{"compound": "Ag1 Cu1 Ti2", "space_group": "P3m1", "method": "PBEsol", "ρλ perpendicular to the c-axis [10⁻¹⁶ Ω m²]": 18.38, "out-of-plane (c-axis) ρλ product [10⁻¹⁶ Ω m²]": 21.18}
{"compound": "Co2 Fe3", "space_group": "R-3m", "system": "double counting: fixed, kelvin: 600", "method": "PBEsol+DMFT at 600 K with a fixed double counting", "magnetic-ion character at the poorer band edge in DMFT, set to 0 if gapless or if a wide band determines the gap [%]": 0.0}